Calculated properties

* Al2O3, As migration by the interstitial mechanism, corundum, charge -1: CCSD(T) embedded in RPA+ (remark: this method missed its lab check) migration energy barrier for 3D percolation 1.39 eV
* Ti-Ta-In compound Ti4Ta2In [C2/m]: r²SCAN magnon bandwidth 710 meV
* RbKSnSe2S [P-1], 119Sn Mössbauer spectrum: r²SCAN+rVV10 Sn Mössbauer shift δ (w.r.t. CaSnO3 or SnO2) 1.41 mm/s, Sn quadrupole splitting -1.14 mm/s, Sn-site V_zz 12.1 ×10²¹ V/m², asymmetry parameter η of the Sn EFG tensor 0.95
* cubic Y2O3 [Ia-3], Al on Y's site next to Al on Y's site: HSE (remark: the host may rearrange around Al_Y–Al_Y(+2)) E_b ((Al(Y)-Al(Y)) (q = +2) formed from Al(Y) (q = +1) + Al(Y) (q = +1), energy cost of separating the pair) 0.68 eV
* PtAgPS2 [Cmc2_1]: r²SCAN (remark: signs depend on the cell's orientation) second-harmonic generation coefficient d32 148 pm/V, second-harmonic generation coefficient d33 -54.4 pm/V, second-harmonic generation coefficient d31 -6.90 pm/V
* ScPo (20-21) [P6_3/mmc]: GGA-PBEsol workfunction 3.30 eV
* monoclinic NiNaO2: optB86b-vdW ΔH_f -1.28 eV/atom
* Ag3SnF8 [C222]: r²SCAN density 4.59 g/cm^3, energy above the lowest-energy combination of other phases 69 meV atom⁻¹, crystal binding energy relative to isolated atoms 3.36 eV/atom, density of states at the Fermi level 0.43 per eV per atom